Simulation summary

We ran r²SCAN on HfCoZn3 (P21/m) and found that its volume is 15 Å³/atom.